First-principles data

compound & symmetry & method & bulk modulus [GPa] \\
\hline
Hf$_4$Ru$_5$In & P4/mmm, no. 123 & r²SCAN & 204 \\
ZrPdCu$_2$ & Pmmn, no. 59 & r²SCAN & 153 \\
BaYSe$_2$F & P4/mmm, no. 123 & r²SCAN+rVV10 & 62 \\
Li$_3$SbSe$_3$S & Cm, no. 8 & PET-OMat-S+D3(BJ) (machine-learned potential) & 31 \\
Sr3PN & Pm-3m & r²SCAN+rVV10 & 55 \\
monoclinic Ag1 O4 Se1 & C2/c & r²SCAN & 20 \\
CrAu$_8$ & I4/mmm, no. 139 & r²SCAN & 148 \\
Mn$_2$Ir & Cmcm, no. 63 & r²SCAN & 157 \\